First-principles data

- C₁₄H₁₀O₂ (P-1, No. 2): r2SCAN+rVV10 shifted to the HSE06 gap long-wavelength refractive index 1.88, electronic part of the relative permittivity (εel) 3.54, refractive index n (λ = 589 nm) 1.97, optical birefringence (λ → ∞) 0.579, birefringence at 589 nm 0.684, Abbe coefficient 12
- SnPuRbSe₃ (P2₁/m, No. 11): r2SCAN+rVV10 shifted to the HSE06 gap long-wavelength refractive index 2.52, electronic part of the relative permittivity (εel) 6.36, refractive index n (λ = 589 nm) 2.78, optical birefringence (λ → ∞) 0.442, birefringence at 589 nm 0.742, lowest photon energy with direct absorption coefficient α_dir ≥ 1 μm⁻¹ 1.81 eV
- Eu₂TeI₂ (P-3m1, No. 164): r2SCAN+rVV10 shifted to the HSE06 gap long-wavelength refractive index 2.21, electronic part of the relative permittivity (εel) 4.86, refractive index n (λ = 589 nm) 2.73, optical birefringence (λ → ∞) 0.110, birefringence at 589 nm 0.429, lowest photon energy with direct absorption coefficient α_dir ≥ 1 μm⁻¹ 2.15 eV
- C₁₂H₁₇ClO₃ (P-1, No. 2): r2SCAN+rVV10 shifted to the HSE06 gap long-wavelength refractive index 1.63, electronic part of the relative permittivity (εel) 2.67, refractive index n (λ = 589 nm) 1.65, optical birefringence (λ → ∞) 0.058, birefringence at 589 nm 0.061, Abbe coefficient 60
- Cr₂K₂AsSe₆ (C2/m, No. 12): r2SCAN+rVV10 shifted to the HSE06 gap long-wavelength refractive index 2.98, electronic part of the relative permittivity (εel) 8.86, refractive index n (λ = 589 nm) 3.46, optical birefringence (λ → ∞) 0.569, birefringence at 589 nm 1.018, lowest photon energy with direct absorption coefficient α_dir ≥ 1 μm⁻¹ 1.08 eV
- KLuC₂O₆ (C2/c, No. 15): r2SCAN shifted to the HSE06 gap long-wavelength refractive index 1.65, electronic part of the relative permittivity (εel) 2.73, refractive index n (λ = 589 nm) 1.67, optical birefringence (λ → ∞) 0.120, birefringence at 589 nm 0.125, Abbe coefficient 63
- Ta₂LiNaSe₄ (P-3m1, No. 164): r2SCAN shifted to the HSE06 gap long-wavelength refractive index 3.34, electronic part of the relative permittivity (εel) 11.2, refractive index n (λ = 589 nm) 4.48, optical birefringence (λ → ∞) 0.713, birefringence at 589 nm 1.516, lowest photon energy with direct absorption coefficient α_dir ≥ 1 μm⁻¹ 1.73 eV
- C₃₀H₃₂N₂O₂S₂Si₂ (P-1, No. 2): r2SCAN+rVV10 shifted to the HSE06 gap long-wavelength refractive index 1.90, electronic part of the relative permittivity (εel) 3.62, refractive index n (λ = 589 nm) 2.15, optical birefringence (λ → ∞) 0.610, birefringence at 589 nm 1.085, lowest photon energy with direct absorption coefficient α_dir ≥ 1 μm⁻¹ 2.44 eV
- CeK₂Si₃O₉ (P6₃/m, No. 176): r2SCAN shifted to the HSE06 gap long-wavelength refractive index 1.65, electronic part of the relative permittivity (εel) 2.72, refractive index n (λ = 589 nm) 1.68, optical birefringence (λ → ∞) 0.033, birefringence at 589 nm 0.039, Abbe coefficient 32
- PuCuAcO₆ (C2, No. 5): r2SCAN shifted to the HSE06 gap long-wavelength refractive index 2.25, electronic part of the relative permittivity (εel) 5.06, refractive index n (λ = 589 nm) 2.43, optical birefringence (λ → ∞) 0.155, birefringence at 589 nm 0.273, lowest photon energy with direct absorption coefficient α_dir ≥ 1 μm⁻¹ 2.55 eV
- AlAg₂TlSe₄ (I-4, No. 82): r2SCAN+rVV10 shifted to the HSE06 gap long-wavelength refractive index 2.93, electronic part of the relative permittivity (εel) 8.58, refractive index n (λ = 589 nm) 3.90, optical birefringence (λ → ∞) 0.010, birefringence at 589 nm 0.000, lowest photon energy with direct absorption coefficient α_dir ≥ 1 μm⁻¹ 1.09 eV
- C₁₇H₁₂Cl₂FeO (P-1, No. 2): r2SCAN+rVV10 shifted to the HSE06 gap long-wavelength refractive index 1.85, electronic part of the relative permittivity (εel) 3.43, refractive index n (λ = 589 nm) 1.90, optical birefringence (λ → ∞) 0.212, birefringence at 589 nm 0.251, Abbe coefficient 21